NaLiMo2O2Br2F8 (space group P-1, #2); DD-r2SCANH with spin-orbit coupling; theoretical band gap 3.63 eV
K2ScInO4 (space group P-3m1), 1 + 1 superlattice; DD-RSH-CAM; theoretical band gap 5.56 eV